DFT results

ZnBe2MgSe3S (space group #8) by r2SCAN => formation energy from the elements -1.04 eV per atom